{"formula": "Fe₂NiW", "sg": "P4/mmm, no. 123", "case": "+1.6% equibiaxial strain in (001)", "xc": "DFT-PBEsol", "remark": "doubtful: the k-mesh, or the interpolation on it, may be too coarse", "spin-orbit-induced magnetic anisotropy energy (positive for an easy axis) [meV/atom]": 0.064, "magnetocrystalline anisotropy energy density (positive for an easy axis) [MJ/m³]": 0.888}